| Formula | Space group | Functional | Result |
|---|---|---|---|
| tetragonal Fe4YGe6 | I-42m, #121 | r2SCAN meta-GGA | field gradient Vzz (Y) 8.96 ×10²¹ V/m²; field gradient's asymmetry (Y) 0.26; field gradient Vzz (Fe) 4.09 ×10²¹ V/m²; field gradient's asymmetry (Fe) 0.37 |
| monoclinic KCeCO7P | P21, #4 | r2SCAN meta-GGA | field gradient Vzz (C) 2.84 ×10²¹ V/m²; field gradient's asymmetry (C) 0.49; field gradient Vzz (P) -0.84 ×10²¹ V/m²; field gradient's asymmetry (P) 0.29 |
| MgHf2Ga9 | P4/mmm | r2SCAN meta-GGA | field gradient Vzz (Mg) 0.56 ×10²¹ V/m²; field gradient's asymmetry (Mg) 0.00; quadrupole coupling size (Mg) 2.68 MHz; highest NQR line (Mg) 0.804 MHz; field gradient Vzz (Hf) -0.59 ×10²¹ V/m²; field gradient's asymmetry (Hf) 0.00 |
| trigonal CuFeSb2 | P-3m1, #164 | r2SCAN meta-GGA | field gradient Vzz (Fe) -3.24 ×10²¹ V/m²; field gradient's asymmetry (Fe) 0.48; field gradient Vzz (Cu) -3.27 ×10²¹ V/m²; field gradient's asymmetry (Cu) 0.23; quadrupole coupling size (Cu) 17.4 MHz; highest NQR line (Cu) 8.77 MHz |
| Hg9O2F14 | P-3 | r2SCAN+rVV10 | field gradient Vzz (O) -2.71 ×10²¹ V/m²; field gradient's asymmetry (O) 0.00; quadrupole coupling size (O) 1.68 MHz; highest NQR line (O) 0.503 MHz |
| trigonal MoScBiO6 | P-31c, #163 | r2SCAN meta-GGA | field gradient Vzz (Bi) -4.91 ×10²¹ V/m²; field gradient's asymmetry (Bi) 0.00; quadrupole coupling size (Bi) 50.1 MHz; highest NQR line (Bi) 8.35 MHz; field gradient Vzz (Sc) 1.46 ×10²¹ V/m²; field gradient's asymmetry (Sc) 0.00 |
| tetragonal BiPd6Nb | P4/mmm, #123 | r2SCAN meta-GGA | field gradient Vzz (Nb) -0.20 ×10²¹ V/m²; field gradient's asymmetry (Nb) 0.00; quadrupole coupling size (Nb) 1.56 MHz; highest NQR line (Nb) 0.260 MHz; field gradient Vzz (Bi) 2.70 ×10²¹ V/m²; field gradient's asymmetry (Bi) 0.00 |
| LaPu2I6 | C2/m | r2SCAN+rVV10 | field gradient Vzz (La) -4.03 ×10²¹ V/m²; field gradient's asymmetry (La) 0.31; quadrupole coupling size (La) 20.1 MHz; highest NQR line (La) 4.25 MHz |